- Ge4RuP4 [P1]: HSE06 cell volume V (Z = 1) 162.0 Å³
- Ga2Al5P4Sb3 [R3m]: r2SCAN+rVV10 cell volume V (hexagonal axes) 1000 Å³, number of atoms in the cell 42
- TiSiTe [P4/nmm]: vdW-DF3-opt2 (remark: doubtful: it relaxed to a cell whose proportions differ from the given one's by over 8%) cell volume V (Z = 2) 119.3 Å³
- GaAl5N3P3 [P3m1]: r2SCAN cell volume V (Z = 1) 179.1 Å³
- Ag2TiBr6 [R-3]: rev-vdW-DF2 cell volume V (hexagonal axes, 27 atoms) 723.2 Å³, volume per atom 26.79 Å³
- Ti2GaAl3 [R-3m]: r2SCAN cell volume V (hexagonal axes) 281.0 Å³, number of formula units Z 3
- ZrVSiGe [Pmm2]: PBE cell volume V (4 atoms) 66.41 Å³
- LaCu5 [F-43m]: r2SCAN cell volume V (Z = 4) 364.3 Å³, volume per atom 15.18 Å³
- SrOs4B4 [P42/n]: r2SCAN cell volume V 232.0 Å³, number of formula units Z 2, volume per atom 12.89 Å³
- Cd2GeO4 [I4/mmm]: MACE-MPA-0 (machine-learned potential) cell volume V (Z = 2) 167.7 Å³
- Ni3ZrO5 [Pmma]: r2SCAN+U cell volume V (72 atoms) 783.4 Å³
- TiSiO4 [F-43m]: PBEsol cell volume V (24 atoms) 494.5 Å³